Calculated properties

- Ni3N (P6322): HISS volume of the unit cell 75.64 Å³, number of formula units Z 2
- TiO2-B: DFT-LDA volume of the unit cell 276.4 Å³, number of atoms in the cell 24
- Ta2Si3C5 (P3m1, No. 156): DFT (r2SCAN) volume of the unit cell (Z = 1) 119.0 Å³
- Pt2Cu2Al (R-3m, No. 166): r²SCAN+rVV10 volume of the unit cell (hexagonal axes) 204.7 Å³, number of formula units Z 3